| formula | space group | system | theory | result |
|---|---|---|---|---|
| skutterudite Ru₄PrSb₁₂ | - | Ru 3d core-level photoemission, reference: ruthenium, in space group 194 | r²SCAN | electron binding energy with the Fermi level taken as zero 278.81 eV; core-level binding energy shift -1.19 eV; initial-state contribution to the core-level shift -1.43 eV; final-state contribution to the core-level shift 0.24 eV |
| CdBeTe$_2$ (cadmium beryllium telluride) | I-42d, No. 122 | - | Boltzmann equation in r2SCAN | fraction of the phonon thermal conductivity carried by interband tunneling at 300 K (r2SCAN BTE) 1.50 %; ratio of largest to smallest principal lattice thermal conductivity at 300 K from the phonon Boltzmann equation at the r²SCAN level 1.16; lowest directional κ$_L$ at 300 K (r2SCAN, phonon BTE) 5.84 W/(m·K); mean relative phonon linewidth at 300 K (BTE, r2SCAN) 0.83 %; isotropic average of the lattice thermal conductivity tensor at 300 K (Boltzmann transport, r2SCAN meta-GGA) 6.46 W/(m·K) |